InPt4La (#216), (1 1 1)-oriented surface, outermost layer La, subsurface Pt
functional: DFT (r2SCAN)
workfunction: 3.32 eV

CoRuSi (Pnma)
functional: DFT (r2SCAN)
second-order elastic constant C44: 90.1 GPa
second-order elastic constant C55: 19.1 GPa
second-order elastic constant C66: 94.8 GPa

Al5Ni5La2 (#6)
functional: DFT (r2SCAN)
mean atoms-in-molecules (AIM) charge on La: 1.36 e
mean atoms-in-molecules (AIM) charge on Ni: -1.58 e
mean atoms-in-molecules (AIM) charge on Al: 1.03 e

BiNa3S4 (#121)
functional: hybrid DFT (HSE06)
minimum optical phonon frequency ω_min at the Γ point (imaginary modes negative): 67.07 cm-1

ilmenite-type NbLiO3, Ti-for-Nb substitution
functional: r2SCAN with HSE06 band edges
(+2/+1) CTL below the CBM: 4.61 eV

InPd2O4 (#88)
functional: Boltzmann equation in r2SCAN
relative coherence contribution to the lattice thermal conductivity at room temperature (BTE, r2SCAN): 4.37 %
⟨Γ/ω⟩ (phonon BTE, r2SCAN, 300 K): 1.18 %

Y4GeBi2 (#122)
functional: r2SCAN+rVV10
μ_Y: 0.21 Bohr magnetons
μ_Ge: -0.06 Bohr magnetons
μ_Bi: -0.04 Bohr magnetons

ScGaCu2S4 (#121)
functional: MACE-MPA-0 (machine-learned potential)
remark: without LO-TO splitting
highest phonon wavenumber at q = 0 (without LO–TO splitting): 331 cm-1

orthorhombic LaYO3 (Pnma), +1.2% biaxial strain in the (001) plane
functional: PET-OMAD-S (machine-learned potential)
energy difference ΔE with respect to the unstrained lattice: 2.646 meV per atom
average in-plane stress (tensile positive): 2.331 GPa

K3NaTh2Te6 (C2/m)
functional: r2SCAN+rVV10
n(K 3p) per atom summed over filled states: 6.0
VBM-referenced center of mass of the occupied K 3p partial DOS: -13.60 eV
n(Th 6d) per atom summed over filled states: 2.4
n(Th 5f) per atom summed over filled states: 0.6
VBM-referenced center of mass of the occupied Th 5f partial DOS: -0.99 eV
n(Te 5s) per atom summed over filled states: 1.7

ZnGaAsS (R3m)
functional: hybrid DFT (HSE06)
aa component of the lattice thermal conductivity tensor at room temperature (phonon Boltzmann equation, DFT-HSE06): 20.15 W m⁻¹ K⁻¹
BTE-calculated LTC along the b axis at room temperature using HSE06: 20.15 W m⁻¹ K⁻¹
c-axis lattice thermal conductivity at room temperature from the Boltzmann transport equation with HSE06: 19.64 W m⁻¹ K⁻¹
phonon mean free path at 50% cumulative lattice thermal conductivity at room temperature (BTE, HSE06): 200.5 nm
average isotopically pure lattice thermal conductivity at room temperature (BTE, HSE06): 20.53 W m⁻¹ K⁻¹
fractional four-phonon scattering rate Γ4/Γ_tot of heat-carrying phonons at room temperature from the HSE06 Boltzmann transport equation (BTE): 9.6 %

chalcopyrite SnZnAs2, +1% biaxial strain in the (001) plane
functional: hybrid DFT (HSE06)
calculated Eg: 0.55 eV
experimental value: unstrained SnZnAs2 (I-42d): band gap = 0.7 eV

HfSc2C2 (#166)
functional: DFT (r2SCAN)
ε2^inter(0.5 eV): 22
ε2^inter(0.75 eV): 15
ε2^inter(1 eV): 14
ε2^inter(1.25 eV): 12
ε2^inter(1.5 eV): 9.7
ε2^inter(2 eV): 7.7

CrTa2Ba3O9 (#164), +2% uniaxial strain along [0001], other dimensions held
functional: PBEsol+DMFT
largest long-lived d-shell local moment in the paramagnetic state: 2.810 Bohr magnetons
max. d-shell μ_inst: 2.957 Bohr magnetons

Ba3(AsO4)2 (R-3m)
functional: hybrid DFT (HSE06)
calculated smallest direct band-gap energy Eg,dir: 6.49 eV

VLaSrO4 (#9)
functional: r2SCAN+U
principal EFG component Vzz at the Sr site: -5.58 ×10²¹ V/m²
asymmetry parameter η of the Sr EFG tensor: 0.27
abs(CQ) for Sr: 41.2 MHz
highest Sr NQR frequency: 6.82 MHz
principal EFG component Vzz at the La site: -12.5 ×10²¹ V/m²
asymmetry parameter η of the La EFG tensor: 0.20

Ag5PtPd2 (#55)
functional: DFT (r2SCAN)
principal EFG component Vzz at the Pd site: 1.35 ×10²¹ V/m²
asymmetry parameter η of the Pd EFG tensor: 0.37
abs(CQ) for Pd: 21.5 MHz
highest Pd NQR frequency: 6.30 MHz

Au8V (#139)
functional: DFT (r2SCAN)
bulk elastic modulus: 146 GPa

Ga3In2Ag8 (#10)
functional: DFT (r2SCAN)
R(450 nm): 76 %
R(550 nm): 76 %
R(633 nm): 77 %
R(650 nm): 77 %

Ba5In4Bi5 (P4nc)
functional: r2SCAN+rVV10
remark: with most of the surface rearranged
crystal elongation from the Wulff construction: 1
equilibrium morphology flatness: 1.13
surface area fraction of the dominant form on the equilibrium crystal shape: 29 %
weighted surface energy γ̄ (Wulff shape): 0.60 J m⁻²
formation energy of a 5 nm nanoparticle: -0.682 eV atom⁻¹
sphericity of the Wulff shape: 0.97

CeCs2Cl6 (#164)
functional: r2SCAN+rVV10
per-axis rms displacement of Cs atoms from equilibrium at 298 K: 0.164 Å
per-axis rms displacement of Ce atoms from equilibrium at 298 K: 0.126 Å
per-axis rms displacement of Cl atoms from equilibrium at 298 K: 0.173 Å

ZrRh2Sb (#194)
functional: DFT (r2SCAN)
DOS(EF): 0.55 per eV per atom

AgCu7 (#65)
functional: DFT (r2SCAN)
n(Cu 3d) per atom summed over filled states: 9.8
centre of gravity of the occupied Cu 3d states with respect to the Fermi energy: -2.91 eV
n(Ag 4d) per atom summed over filled states: 9.8
centre of gravity of the occupied Ag 4d states with respect to the Fermi energy: -5.41 eV

Os3Na5O12 (#157)
functional: DFT (r2SCAN)
nearest-neighbour bond length d(Os–O): 1.78 Å
nearest-neighbour bond length d(Na–O): 2.34 Å

Al2Co3Y (#191)
functional: DFT-PBEsol
mean atomic volume: 14.3 A^3/atom

SiTe (#36), 2D form, 1 layer
functional: rVV10
E_form: 0.13 eV atom⁻¹

SnAgCu (#216)
functional: DFT (r2SCAN)
mean atoms-in-molecules (AIM) charge on Cu: -0.18 e
mean atoms-in-molecules (AIM) charge on Ag: -0.14 e
mean atoms-in-molecules (AIM) charge on Sn: 0.32 e

TaCr2 (Fd-3m)
functional: DFT (r2SCAN)
median phonon energy weighted by contribution to the resistivity at 77 K: 17 meV

Al2IBr (#12)
functional: optPBE-vdW
conduction-band effective mass: 0.54 mₑ

6H-ZnSe (#186), conduction-band electrons
functional: r2SCAN with spin–orbit coupling
900 K Seebeck coefficient when doped to 1e+18 carriers per cubic centimeter: -379 μV/K
900 K Seebeck coefficient when doped to 1e+19 carriers per cubic centimeter: -194 μV/K
900 K Seebeck coefficient when doped to 1e+20 carriers per cubic centimeter: -61 μV/K

SnMgAsP (#9)
functional: r2SCAN+rVV10
mean atomic volume: 26.0 A^3/atom

NbNaS6 (#9)
functional: DFT (r2SCAN)
second-order elastic constant C44: 11.8 GPa
second-order elastic constant C55: 16.2 GPa
second-order elastic constant C66: 11.2 GPa
second-order elastic constant C15: 3.4 GPa
second-order elastic constant C25: -1.0 GPa
second-order elastic constant C35: -2.1 GPa